Calculated properties

r2SCAN predicts that post-perovskite MgGeO₃ (Cmcm) has a longest distance from O to its first shell of neighbours of 2.030 Å.